ThNiSn (F-43m) by AM05 => volume of the unit cell 273.9 Å³, number of formula units Z 4, volume per atom 22.82 Å³
hexagonal close-packed niobium metal by PBEsol => volume of the unit cell (2 atoms) 35.94 Å³
MnInAl2 (P4/nmm) by r2SCAN => volume of the unit cell (72 atoms) 1256 Å³
rock-salt lead(II) selenide (Fm-3m) by PBEsol => volume of the unit cell (8 atoms) 227.3 Å³, volume per atom 28.41 Å³
ZnPbSn2O6 (Cm) by MACE-MPA-0+D3(BJ) (machine-learned potential) => volume of the unit cell 318.8 Å³, number of atoms in the cell 20
half-Heusler ScNiSb (F-43m) by PBEsol => volume of the unit cell 220.0 Å³, number of atoms in the cell 12
tantala (Cmmm) by PBEsol => volume of the unit cell (14 atoms) 193.5 Å³, volume per atom 13.82 Å³
LaIn2Al2 (I4/mmm) by r2SCAN => volume of the unit cell (Z = 2) 243.3 Å³
Cs2Pt3CdTl4 (P6/mmm) by r2SCAN => volume of the unit cell (10 atoms) 394.1 Å³
hexagonal La2O3 (P-3m1) by PET-OMat-S (machine-learned potential) => volume of the unit cell 82.95 Å³, number of atoms in the cell 5
NaFe3Zr2O9 (P-3c1) by r2SCAN => volume of the unit cell 345.0 Å³, number of formula units Z 2
La3Th3PaO13 (R3) by r2SCAN => volume of the unit cell (hexagonal axes) 936.6 Å³, number of atoms in the cell 60, volume per atom 15.61 Å³
MgLa2Al (Fm-3m) by SevenNet-l3i5 (machine-learned potential) => volume of the unit cell (Z = 4) 464.5 Å³
Th3Co4Si4 (Immm) by PBE => volume of the unit cell (22 atoms) 385.7 Å³
CrO (Cccm) by r2SCAN+U => volume of the unit cell (8 atoms) 94.00 Å³
2H-LiNbSe2 (P63/mmc) by r2SCAN => volume of the unit cell (8 atoms) 145.8 Å³
GaAl3N4 (R3m) by BEEF-vdW => volume of the unit cell (hexagonal axes) 263.3 Å³, number of formula units Z 3
strontium orthogermanate (Ama2) by r2SCAN+D3(BJ)-ATM => volume of the unit cell 429.8 Å³, number of atoms in the cell 28, volume per atom 15.35 Å³
Pd3PbBi (P-6m2) by r2SCAN+rVV10 => volume of the unit cell (5 atoms) 100.9 Å³
In2GaAlSe6 (R3) by PBE => volume of the unit cell (hexagonal axes, 30 atoms) 742.8 Å³
TaAg2Cu3 (P4mm) by r2SCAN+D3(BJ)-ATM => volume of the unit cell 85.96 Å³, number of formula units Z 1
KAgUTe3 (Cmcm) by r2SCAN+rVV10 => volume of the unit cell 781.4 Å³, number of formula units Z 4
K2ZrCl3F3 (P-3) by r2SCAN => volume of the unit cell 440.3 Å³, number of atoms in the cell 18
Ag15B16AtO32 (P1) by r2SCANh => volume of the unit cell (Z = 1) 948.5 Å³